We ran DD-RSH-CAM with spin-orbit coupling on Cs2Ca2Be3F12 (P213) and found that its calculated minimum direct energy gap less the fundamental gap with the dielectric-dependent range-separated hybrid DD-RSH-CAM is 0.00 eV. When alpha-strontium aluminate is calculated with DD-RSH-CAM with spin-orbit coupling, the calculated minimum direct energy gap less the fundamental gap with the dielectric-dependent range-separated hybrid DD-RSH-CAM is 0.09 eV. We ran DD-RSH-CAM with spin-orbit coupling on MgGeO3 (R3c) and found that its calculated minimum direct energy gap less the fundamental gap with the dielectric-dependent range-separated hybrid DD-RSH-CAM is 0.04 eV. We ran DD-RSH-CAM with spin-orbit coupling on chalcopyrite silver aluminum telluride and found that its calculated minimum direct energy gap less the fundamental gap with the dielectric-dependent range-separated hybrid DD-RSH-CAM is 0.00 eV. We ran DD-RSH-CAM with spin-orbit coupling on cubic strontium zirconate and found that its calculated minimum direct energy gap less the fundamental gap with the dielectric-dependent range-separated hybrid DD-RSH-CAM is 0.48 eV.